Computed values

Formula & Symmetry & Case & Functional & Remark & Result \\
\hline
PdAuBi & Cmcm & - & r²SCAN & - & hyperbolic spectral bandwidth Δ(ħω) 0.00 eV; mean interband ε″ (800–2500 nm) 45 \\
CuGaSeS & I2$_{1}$2$_{1}$2$_{1}$ & - & derived from AMSET without the carriers' screening of phonons (r2SCAN's bands fitted to HSE06's, with spin-orbit coupling), and from the phonons' Boltzmann equation (r2SCAN) & - & ZT_max (p-type, T = 600 K, κ$_{ph}$ scaled from 300 K) 0.327 \\
Zn2TeSe & Cm & +2.4% biaxial strain in the (001) plane, other dimensions held & r²SCAN & - & lowest zone-center optical phonon frequency (negative if imaginary) 41.72 cm⁻¹ \\
P-AuBr & - & - & r2SCAN+rVV10 & - & Au 5d orbital occupancy per atom 9.7; mean energy of the filled gold 5d states measured from the valence band edge -3.35 eV; Br 4p orbital occupancy per atom 5.3; mean energy of the filled bromine 4p states measured from the valence band edge -3.51 eV \\
InGaAs$_{2}$(100) [zincblende (110)] deposited on cubic GeTe(110) & - & - & r2SCAN+rVV10 with HSE06 band edges & - & hole barrier from InGaAs$_{2}$ into GeTe -0.637 eV; electron barrier from GeTe into InGaAs$_{2}$ -0.360 eV \\
K$_{8}$NbPbAs$_{5}$ & C2/c & - & r2SCAN+rVV10 & - & energy above the hull (EAH) 0.0 meV/atom; crystal binding energy relative to isolated atoms 2.79 eV per atom; mass per unit volume 3.36 g/cm^3; ΔH$_{f}$ (incl. SOC) -0.618 eV per atom \\
Pd8AgTe2 & C2/m & - & r²SCAN & - & ε′(633 nm) -7.2; ε″(633 nm) 22 \\
ZnSc$_{2}$S$_{4}$ & Fd$\bar{3}$m & - & HSE06 & - & electronic part of the relative permittivity (ε$_{el}$) 6.15; refractive index 2.48; Δn 0.000; normal-incidence reflectance below the band gap 0.181; electronic polarizability α$_{e}$ 21.8 Å³ per formula unit \\
TlSbP$_{2}$Se$_{6}$ & P2$_{1}$ & - & HSE06 & - & electronic part of the relative permittivity (ε$_{el}$) 8.13; refractive index 2.85; Δn 0.214; normal-incidence reflectance below the band gap 0.231; electronic polarizability α$_{e}$ 45.4 Å³ per formula unit \\
Pb2ThF8 & C2/m & - & r2SCAN+rVV10 & - & EFG V$_{zz}$ (Pb) 12.2 ×10²¹ V/m²; Pb quadrupolar asymmetry parameter η$_{Q}$ 0.97; EFG V$_{zz}$ (Th) -21.8 ×10²¹ V/m²; Th quadrupolar asymmetry parameter η$_{Q}$ 0.48; abs(C$_{Q}$) for Th 1639 MHz; max. NQR freq. (Th) 472 MHz \\
C$_{6}$H$_{18}$Cl$_{2}$O$_{6}$P$_{2}$Pd & Cc & - & r2SCAN+rVV10 shifted to the HSE06 gap & - & 589 nm refractive index along an indicatrix axis inclined at 40° to a 1.64; n(589 nm) at 49° from c 1.75; index of refraction for b-polarized light (589 nm) 1.76 \\
Lu$_{2}$Rh$_{3}$Cd & P$\bar{3}$m1 & - & r²SCAN & - & ΔE$_{f}$ -0.82 eV per atom \\
TaMnRuRh & F$\bar{4}$3m & (100) face, TaMn-terminated, with RuRh beneath & r²SCAN & - & electron work function 4.15 eV \\
Pb2LuAl3O8 & Pn-3m & - & HSE06 & - & electronic part of the relative permittivity (ε$_{el}$) 3.52; refractive index 1.88; Δn 0.000; normal-incidence reflectance below the band gap 0.093; electronic polarizability α$_{e}$ 22.7 Å³ per formula unit \\
LaThSbS & R3m & - & r²SCAN & - & total magnetic moment per atom 0.00 μB per atom \\
elpasolite Cs$_{2}$NaLaCl$_{6}$ & Fm$\bar{3}$m & positive charge carriers (holes) & r2SCAN with spin–orbit coupling & - & maximum PF/τ at 300 K 27 ×10¹⁰ W/(m K² s); maximum PF/τ at 600 K 38 ×10¹⁰ W/(m K² s); maximum PF/τ at 900 K 40 ×10¹⁰ W/(m K² s) \\
Ca$_{2}$CuFeO$_{3}$S & P4/nmm & neutral copper vacancy, Cu-rich regime & r²SCAN & - & formation energy before geometry optimization 0.24 eV \\
In$_{2}$AlP$_{3}$ & I$\bar{4}$m2 & - & r²SCAN & - & static dielectric constant κ 11.4 \\
ZrNi$_{2}$Ir & P4/mmm & - & r²SCAN & - & unsigned on-site spin magnetic moment (Ni, w/ SOC) 0.24 μB; net spin moment with SOC 0.42 μB per formula unit \\
chalcopyrite MgSiP$_{2}$ & - & phosphorus vacancy & DD-RSH-CAM & - & E(-/0) - E$_{VBM}$ 1.65 eV; E$_{CBM}$ - E(-/0) 0.53 eV \\
MgTi$_{4}$ & Immm & - & r²SCAN & - & maximum sphere-projected spin moment 1.07 μB \\
Ni$_{3}$Pa$_{2}$O$_{8}$ & C2/m & - & r2SCAN+U & - & antiferromagnetic ordering temperature 12 K; T$_{MF}$ 29 K; Weiss temperature 17 K \\
CsMo$_{3}$S$_{3}$ & P6$_{3}$/m & conduction electrons & r2SCAN with spin–orbit coupling & The undoped crystal's own electrons and holes change the coefficient by 10 μV/K or more up to 10²⁰ per cm³ at 300 K, up to 10²⁰ at 600 K and up to 10²⁰ at 900 K, and the second set's often at heavier doping and lower temperature too. Those values hang on the gap, and on giving electrons and holes the same relaxation time. r2SCAN usually makes a gap too narrow. HSE06 gives these bands a gap of 0.02 eV & Seebeck coefficient at 900 K and a carrier concentration of 1e+18 cm⁻³ -3 uV/K; Seebeck coefficient at 900 K and a carrier concentration of 1e+19 cm⁻³ -3 uV/K; Seebeck coefficient at 900 K and a carrier concentration of 1e+20 cm⁻³ 0 uV/K; Seebeck coefficient at 900 K and a carrier concentration of 1e+21 cm⁻³ -20 uV/K \\
Sc2HfNbO & P4/mmm & - & r²SCAN & - & DOS(E$_{F}$) 0.62 per eV per atom \\
AgAuI$_{2}$Cl$_{2}$ & C2/c & - & r2SCAN+rVV10 shifted to the HSE06 gap & - & 589 nm refractive index along an indicatrix axis inclined at 12° to a 2.89; index of refraction for b-polarized light (589 nm) 4.31; n(589 nm) at 36° from c 5.03 \\
CaWO$_{4}$(001) deposited on Si$_{3}$Ge(112) [diamond structure (110)] & - & - & r2SCAN+rVV10 with HSE06 band edges & - & hole barrier from CaWO$_{4}$ into Si$_{3}$Ge -4.70 eV; electron barrier from Si$_{3}$Ge into CaWO$_{4}$ 0.0597 eV \\
La$_{3}$Ti$_{3}$O$_{8}$Se$_{2}$ & P2$_{1}$/m & - & HSE06 & - & calculated minimum direct band gap 1.76 eV \\
Fe$_{13}$Ge$_{3}$ & Pm$\bar{3}$m & -1.5% uniaxial deformation along [110] & HSE06 & - & total magnetic moment per atom 2.29 μB per atom \\
Y$_{2}$ZrPt$_{9}$ & P4/mmm & - & r²SCAN & - & DOS(E$_{F}$) 0.52 per eV per atom \\
KInSe$_{2}$ & Fdd2 & - & HSE06+D3 & - & ΔE$_{f}$ -1.03 eV per atom \\
Sr$_{2}$FeTiO$_{6}$ & Fm$\bar{3}$m & - & r2SCAN+U & - & EFG V$_{zz}$ (Sr) 0.00 ×10²¹ V/m²; EFG V$_{zz}$ (O) 7.55 ×10²¹ V/m²; O quadrupolar asymmetry parameter η$_{Q}$ 0.01; abs(C$_{Q}$) for O 4.67 MHz; max. NQR freq. (O) 1.40 MHz \\
VSnPt2S8 & P3m1 & - & HSE06+D3(BJ) & - & total magnetic moment per atom 0.08 μB per atom \\